Calculated properties

r2SCAN+rVV10 run on Nd7DySe8 (Fm-3m) finished: modulus of rigidity = 35 GPa, Young's modulus of elasticity = 92 GPa
r2SCAN+rVV10 run on Cu2CrTe4 (I-42m) finished: modulus of rigidity = 12.2 GPa, Young's modulus of elasticity = 31.8 GPa, lateral contraction ratio ν = 0.30, density = 6.21 g/cm³, incompressibility K = 26.2 GPa, elastic anisotropy (universal index) = 0.44